DFT results

We ran r2SCAN+rVV10 with HSE06 band edges on a BaSe(100)/TeO$_{2}$(101) heterostructure and found that its E$_{v}$(BaSe) - E$_{v}$(TeO$_{2}$) is 1.76 eV and its E$_{c}$(BaSe) - E$_{c}$(TeO$_{2}$) is 0.30 eV. We ran PBEsol on a (10-10) film of CrPdP (about 11 Å thick, with Mn for the outermost Cr) and found that its calculated E$_{g}$ is 0.00 eV. We ran r2SCAN with HSE06 band edges on Sn$_{Si}$ in c-silicon (at the chemical potential limit most favorable to the defect) and found that its formation energy for E$_{F}$ in the middle of the band gap is 0.66 eV. We ran r2SCAN on Pd2 Sn1 Y2 [#127] and found that its Y 4d partial density of states at the Fermi level per eV per Y atom is 0.67, its Pd 4d partial density of states at the Fermi level per eV per Pd atom is 0.12, its Sn 5s partial density of states at the Fermi level per eV per Sn atom is 0.034 and its Sn 5p partial density of states at the Fermi level per eV per Sn atom is 0.39. When PbAl2Te4 [P4/nbm] is calculated with r2SCAN+rVV10, the calculated E$_{g}$^dir is 1.62 eV and the calculated band gap including spin-orbit coupling is 0.99 eV. When a cubic CsPbBr$_{3}$(100)/AgAlO$_{2}$(10-10) heterostructure is calculated with r2SCAN+rVV10 with HSE06 band edges, the E$_{v}$(CsPbBr$_{3}$) - E$_{v}$(AgAlO$_{2}$) is 1.30 eV and the E$_{c}$(CsPbBr$_{3}$) - E$_{c}$(AgAlO$_{2}$) is -0.552 eV. We ran r2SCAN+rVV10 on InSe(0001) [P-6m2] covered by TcP$_{3}$(100) and found that its work of separation is 0.27 J/m2, its minimum interfacial distance is 3.22 Å and its interface dipole potential is 0.10 eV. When the (10-12) surface of Ga1 In1 O5 Zn2 [#194] (terminated by a half layer of O over O, a half layer of Ga, Zn, a half layer of O and O) is calculated with r2SCAN, the out-of-plane displacement of outer oxygen atoms (positive away from the slab centre) is 0.69 Å. We ran r2SCAN on Ba2 Ga3 Si1 [#69] and found that its λ$_{dip}$ (reflectance) is 510 nm and its reflectance at the dip minimum is 38 %. When GdHBr2 [P63/mmc] is calculated with r2SCAN+rVV10, the ab-plane hole mass is 1.7 m_0 and the hole effective mass along the c axis is 1.1 m_0. We ran r2SCAN on Al1 Fe1 S7 Y3 [#173] and found that its magnitude of the Al quadrupole coupling constant is 0.825 MHz and its max. NQR freq. (Al) is 0.242 MHz. We ran r2SCAN+rVV10 on In2 K8 Na2 O1 S7 [#1] and found that its volume per atom is 27.3 A^3/atom. We ran r2SCAN+rVV10 on Sb(0001) on TiAl-ended Ti3AlC(001) (antiperovskite structure) (remark: this method failed its lab check) and found that its work of separation is 1.43 J/m2 and its contact angle θ is 0 °. We ran r2SCAN on NdRh3Si2 [P6/mmm] and found that its resistivity × MFP, worst axis is 38.4 ×10⁻¹⁶ Ω m². We ran r2SCAN on a randomly mixed alloy of Ba$_{2}$Sn$_{0.611}$Zr$_{0.389}$O$_{4}$ [#139] and found that its heat of mixing is -3.6 meV atom⁻¹, its symmetric Margules parameter W is -0.105 eV per shared site, its D$_{calc}$ is 6.37 g/cm^3 and its volume in excess of the Vegard's law prediction is -0.1 %. When Na8 Sb4 Sn1 [#227] is calculated with r2SCAN+rVV10, the rms vibrational amplitude of sodium along a single axis at T = 298 K is 0.174 Å, the rms vibrational amplitude of tin along a single axis at T = 298 K is 0.125 Å and the rms vibrational amplitude of antimony along a single axis at T = 298 K is 0.129 Å. We ran r2SCAN on NiAs-type titanium monosulfide and found that its median phonon energy weighted by contribution to the resistivity at 77 K is 18 meV. When Ag5 Bi1 Mg6 [#71] is calculated with r2SCAN, the bare Drude plasma energy is 5.59 eV, the minimum unscreened ħω_p over polarizations is 5.16 eV, the first (lowest) plasmon energy is 9.99 eV, the localized surface plasmon resonance quality factor −ε$_{1}$/ε$_{2}$ at 633 nm is 1.1, the solar absorptance of an opaque sample is 22 % and the visible transmittance T$_{vis}$ at a film thickness of 10 nm is 22 %. We ran r2SCAN with HSE06 band edges on C$_{i}$ in WO$_{3}$ (tungsten trioxide) [#14] (at the chemical potential limit most favorable to the defect) (remark: further charges may be stable) and found that its charge-state +4 formation energy (E$_{F}$ at the VB maximum) is -8.84 eV. When Ag1 As1 Au2 Te4 [#121] is calculated with PET-MAD-S 1.6 (machine-learned potential), the elastic constant C$_{44}$ is 10.22 GPa, the Poisson's ratio ν$_{H}$ in the Hill approximation is 0.417, the polycrystalline P-wave velocity is 2.882 km/s, the v$_{t}$ (polycrystal) is 1.088 km/s and the elastic Debye temperature θ$_{D}$ is 116.7 K. We ran r2SCAN+rVV10 on CrB-type vanadium monoboride [#63] and found that its formation energy is -0.94 eV/atom. In experiments on it, the formation enthalpy is -138.49 kJ/mol (298 K). We ran r2SCAN on Sc2 Y3 [#166] and found that its avg. spin mag. moment per Sc (own + induced) is 1.12 Bohr magnetons. When Mg1 Pd6 Zr1 [#123] is calculated with r2SCAN, the bare Drude plasma energy is 4.57 eV, the minimum unscreened ħω_p over polarizations is 3.99 eV, the first (lowest) plasmon energy is 9.06 eV, the solar absorptance of an opaque sample is 43 %, the visible transmittance T$_{vis}$ at a film thickness of 10 nm is 11 % and the width of the photon-energy range with hyperbolic dispersion is 0.00 eV. We ran r2SCAN+rVV10 on amorphous Si$_{19}$Te$_{81}$ (at.%) (remark: a learned potential made the glass; this method failed its lab check; its conductivities tend to be low) and found that its thermal conductivity at 100 K from Allen-Feldman theory is 0.108 W/m-K, its thermal conductivity at 150 K from Allen-Feldman theory is 0.111 W/m-K, its thermal conductivity at 200 K from Allen-Feldman theory is 0.113 W/m-K, its thermal conductivity at 250 K from Allen-Feldman theory is 0.113 W/m-K, its thermal conductivity at 400 K from Allen-Feldman theory is 0.114 W/m-K and its thermal conductivity at 500 K from Allen-Feldman theory is 0.115 W/m-K.